Calculated properties

We ran r2SCAN+rVV10 on Nb4PTe4 (space group Pbam) and found that its V/N is 26.1 Å³ per atom.